Computed values

orthorhombic K$_2$Li$_2$TiSe$_4$ in Ibam / r²SCAN / formation energy -1.47 eV/atom